Calculated properties

## PdNaPS₄ (#69), neutral P(S) center, supercell size: 28 atoms
HSE06 results
theoretical largest energy gap near the Fermi level: 1.384 eV
theoretical energy gap between occupied and unoccupied states: 1.384 eV
total spin magnetic moment of the cell: 1 μB
maximum spin magnetic moment on a single atom: 0.274 μB

## Sr₄GeS₅ (#79), neutral V(Ge) center, supercell size: 40 atoms
revM11 results
theoretical largest energy gap near the Fermi level: 6.340 eV
theoretical energy gap between occupied and unoccupied states: 6.340 eV

## orthorhombic CaZrO3 (Pnma), Ta substituting for Ca, 25% Ta
HSE06 results
theoretical largest energy gap near the Fermi level: 3.008 eV
theoretical energy gap between occupied and unoccupied states: 0.856 eV
total spin magnetic moment of the cell: 1 μB
maximum spin magnetic moment on a single atom: 0.368 μB

## Zn₄S₂SeTe (#25), neutral Se(S) center, supercell size: 32 atoms
PBEsol results
theoretical largest energy gap near the Fermi level: 0.963 eV
theoretical energy gap between occupied and unoccupied states: 0.963 eV